{"compound": "Be₃Sn₂P₄Se", "space_group": "No. 16", "method": "DD-r2SCANH with spin-orbit coupling", "DD-r²SCANH Eg(min. direct) − Eg(fundamental) [eV]": 0.00}
{"compound": "ordered Mg₀.₄Cd₀.₆Se", "space_group": "No. 119", "method": "DD-r2SCANH with spin-orbit coupling", "DD-r²SCANH Eg(min. direct) − Eg(fundamental) [eV]": 0.00}
{"compound": "Mo2S7", "space_group": "P3m1", "method": "DD-r2SCANH with spin-orbit coupling", "DD-r²SCANH Eg(min. direct) − Eg(fundamental) [eV]": 0.53}
{"compound": "LaIn₃S₆", "space_group": "No. 11", "method": "DD-r2SCANH with spin-orbit coupling", "DD-r²SCANH Eg(min. direct) − Eg(fundamental) [eV]": 0.04}
{"compound": "CuMg₂InSe₄", "space_group": "No. 121", "method": "DD-r2SCANH with spin-orbit coupling", "DD-r²SCANH Eg(min. direct) − Eg(fundamental) [eV]": 0.00}
{"compound": "Y₆UO₁₂", "space_group": "No. 148", "method": "DD-r2SCANH with spin-orbit coupling", "DD-r²SCANH Eg(min. direct) − Eg(fundamental) [eV]": 0.03}
{"compound": "Na₄Zn₃V₃O₁₂Cl", "space_group": "No. 161", "method": "DD-r2SCANH with spin-orbit coupling", "DD-r²SCANH Eg(min. direct) − Eg(fundamental) [eV]": 0.00}
{"compound": "Rb₂SnBr₂F₂", "space_group": "No. 62", "method": "DD-r2SCANH with spin-orbit coupling", "DD-r²SCANH Eg(min. direct) − Eg(fundamental) [eV]": 0.07}
{"compound": "SrTa2O6", "space_group": "C2/c", "method": "DD-r2SCANH with spin-orbit coupling", "DD-r²SCANH Eg(min. direct) − Eg(fundamental) [eV]": 0.04}
{"compound": "La2MgPdO6", "space_group": "P21/c", "method": "DD-r2SCANH with spin-orbit coupling", "DD-r²SCANH Eg(min. direct) − Eg(fundamental) [eV]": 0.00}
{"compound": "indium antimonate", "space_group": "No. 14", "method": "DD-r2SCANH with spin-orbit coupling", "DD-r²SCANH Eg(min. direct) − Eg(fundamental) [eV]": 0.00}
{"compound": "Cd₅OS₄", "space_group": "No. 36", "method": "DD-r2SCANH with spin-orbit coupling", "DD-r²SCANH Eg(min. direct) − Eg(fundamental) [eV]": 0.00}